We ran r²SCAN+rVV10 on HgZn3S4 [P-43m, cubic] and found that its cell volume V is 166.1 Å³ and its number of formula units Z is 1.